Computed values

crystal & symmetry & theory & remark & total spin moment per formula unit [μB] \\
\hline
tetragonal Co$_{4}$Mn & I4/m, tetragonal & DFT-r2SCAN & another spin order may be lower & 10.71 \\
CaCu4As2 & R-3m & r2SCAN+rVV10 & - & 0.00 \\
monoclinic CuLaCsO$_{3}$ & C2/m, monoclinic & r2SCAN+U & - & 0.00 \\
orthorhombic GaMnCsF$_{6}$ & Imma, orthorhombic & r2SCAN+U & - & 0.00 \\
rhombohedral GdKO$_{2}$ & R$\bar{3}$m, rhombohedral & DFT-PBE & - & 0.00 \\
B2 PdLu & - & vdW-DF-cx & - & 0.00 \\
rhombohedral Fe$_{4}$NaN$_{4}$ & R$\bar{3}$m, rhombohedral & DFT-r2SCAN & - & 0.00 \\
tetragonal Ga$_{6}$In$_{4}$NiSr$_{2}$ & I4/mmm, tetragonal & DFT-PBE & - & 0.00 \\
orthorhombic BOF & Iba2, orthorhombic & r2SCAN+D4 & - & 0.00 \\
UCoGa & P-62m & DFT (LDA) & - & 0.82 \\
Sr2CuO3 & Immm & r2SCAN+U & - & 0.00 \\
NdTeF & Cmme & PBEsol+U & - & 0.00 \\